First-principles data

SrZrF6 [Fm-3m] | PBE | cell volume V (Z = 4) 712.3 Å³
ZnSe2O5 [Pbcn, No. 60] | r2SCAN | unit cell volume (Z = 4) 429.7 Å³ | volume per atom 13.43 Å³
Ga5AlN6 [R3, No. 146] | PET-OMAD-S (machine-learned potential) | unit-cell volume (hexagonal axes) 404.2 Å³ | number of atoms in the cell 36 | volume per atom 11.23 Å³
Mg3HgTe4 [Pm] | r2SCAN | unit cell volume 273.8 Å³ | number of formula units Z 1